Simulation summary

Calculations on LaSe2 in C2/m with PET-OMat-S (machine-learned potential) yield a unit-cell volume of 358.7 Å³, a number of atoms in the cell of 12 and a volume per atom of 29.89 Å³.
Calculations on La2TaN3O in Immm with DFT-r2SCAN yield a unit-cell volume of 207.9 Å³ and a number of formula units Z of 2.
Calculations on GaAlB2N4 in Amm2 with DFT-r2SCAN yield a unit-cell volume of 131.9 Å³ and a number of formula units Z of 2.
Calculations on C₈H₂₀NiO₈ in #2 with r²SCAN+rVV10 yield a unit-cell volume of 286.8 Å³ and a number of atoms in the cell of 37.
With DFT-r2SCAN, we obtain for Sr3Y2Si3 in Fmm2 a unit-cell volume (64 atoms) of 1863 Å³ and a volume per atom of 29.11 Å³.
With DFT-PBEsol, we obtain for LaScAl₂O₆ in #44 a unit-cell volume (20 atoms) of 204.2 Å³ and a volume per atom of 10.21 Å³.
With DFT-r2SCAN, we obtain for BaSrPb₂Se₄ in #10 a unit-cell volume of 254.0 Å³ and a number of formula units Z of 1.
With SevenNet-l3i5 (machine-learned potential), we obtain for nickelskutterudite (NiAs₃) in #204 a unit-cell volume (32 atoms) of 588.6 Å³.
Calculations on PdPt₃Ge₂Si₂ in #6 with PET-MAD-S 1.6 (machine-learned potential) yield a unit-cell volume of 125.8 Å³, a number of atoms in the cell of 8 and a volume per atom of 15.73 Å³.
With DFT-PBE, we obtain for MnCoNi₆ in #123 a unit-cell volume of 89.31 Å³ and a number of atoms in the cell of 8.
Calculations on pilsenite (Bi4Te3) in R-3m with r²SCAN+D4 yield a unit-cell volume (hexagonal axes) of 734.4 Å³ and a number of atoms in the cell of 21.
Calculations on zircon-type scandium orthoarsenate in #141 with PET-OMAD-S (machine-learned potential) yield a unit-cell volume (Z = 4) of 280.3 Å³ and a volume per atom of 11.68 Å³.